[DFT (PBEsol)] Pt4CoAl3 (P3m1): volume of the unit cell = 113.6 Å³, number of atoms in the cell = 8
[DFT (r2SCAN)] HoNiAl (P-62m): cell volume (Z = 3) = 158.7 Å³
[r2SCAN+rVV10] Cu2ZnSiTe4 (I-4): cell volume (Z = 2) = 419.8 Å³
[DFT (r2SCAN)] VO(OH) (I4/m): conventional cell volume = 330.6 Å³, number of atoms in the cell = 32, volume per atom = 10.33 Å³
[PBE+D3] Ga4AsPSb2 (Pm) (remark: doubtful: the cell isn't fully relaxed): conventional cell volume = 204.7 Å³, number of formula units Z = 1
[PET-OMat-S (machine-learned potential)] V2O5 (Pbam): volume of the conventional unit cell = 210.5 Å³, number of formula units Z = 2, volume per atom = 15.04 Å³
[DFT (r2SCAN)] Pb2O3 (P21/c): unit cell volume (20 atoms) = 312.6 Å³, volume per atom = 15.63 Å³
[r2SCAN+rVV10] BaHg2Bi (Fm-3m): volume of the conventional unit cell = 486.1 Å³, number of formula units Z = 4
[DFT (PBEsol)] Mg2Hg2ZnS5 (R3m): unit cell volume (hexagonal axes) = 690.6 Å³, number of formula units Z = 3
[DFT (r2SCAN)] YIn2 (P6/mmm): unit cell volume = 75.51 Å³, number of atoms in the cell = 3
[r2SCANh] Y3In2Ga3O12 (Ia-3d): unit cell volume (160 atoms) = 1979 Å³, volume per atom = 12.37 Å³
[MACE-MPA-0+D3(BJ) (machine-learned potential)] wolframite-type ScTaO4: unit cell volume (Z = 2) = 141.1 Å³, volume per atom = 11.76 Å³